When InAlS₃ (Cc, no. 9) is calculated with HSE06+D3, the unit cell volume is 458.8 Å³ and the number of atoms in the cell is 20.
We ran MACE-MPA-0 (machine-learned potential) on Zr₃TiN₄O₂ (Cm, no. 8) and found that its unit cell volume is 269.1 Å³ and its number of formula units Z is 2.
When Y2Mg3Ag5 (Amm2) is calculated with optB88-vdW, the unit cell volume (Z = 2) is 441.7 Å³.
We ran r²SCAN on CoZn₃ (P6₃/mmc, no. 194) and found that its unit cell volume (Z = 2) is 102.4 Å³ and its volume per atom is 12.80 Å³.
When Ba2AgMg4Al3 (P-4m2) is calculated with BEEF-vdW, the unit cell volume is 277.2 Å³ and the number of atoms in the cell is 10.
When rock-salt BaS (Fm-3m) is calculated with r2SCAN+D4, the unit cell volume is 262.8 Å³ and the number of atoms in the cell is 8.
We ran r2SCAN+D3(BJ) on AgGaP₂Se₆ (P-31c, no. 163) and found that its unit cell volume (Z = 2) is 468.9 Å³.
We ran OFR2 on TaNiGe (P-6m2, no. 187) and found that its unit cell volume is 41.88 Å³ and its number of formula units Z is 1.
When Sb₂Po₂Te (C2/m, no. 12) is calculated with r2SCAN+rVV10, the unit cell volume is 690.4 Å³ and the number of formula units Z is 4.
We ran r²SCAN on MoV₂ (I4₁/amd, no. 141) and found that its unit cell volume is 169.8 Å³ and its number of atoms in the cell is 12.
We ran r²SCAN on Mg2LaYZn4In2 (C222) and found that its unit cell volume (20 atoms) is 432.8 Å³ and its volume per atom is 21.64 Å³.
When SrHfP₂ (R-3m, no. 166) is calculated with r²SCAN, the unit cell volume (hexagonal axes, 12 atoms) is 272.8 Å³.
When SmRh2 (Fd-3m) is calculated with BLYP, the unit cell volume (24 atoms) is 463.4 Å³.
We ran PBEsol on V₂CrMo₃Mn₆ (I4mm, no. 107) and found that its unit cell volume is 289.5 Å³ and its number of formula units Z is 2.
We ran PET-OMat-S (machine-learned potential) on Pb5SSe2Te2 (Immm) and found that its unit cell volume is 631.9 Å³ and its number of formula units Z is 2.
When HgZn6O7 (R3) is calculated with HSE06, the unit cell volume (hexagonal axes, 42 atoms) is 528.8 Å³.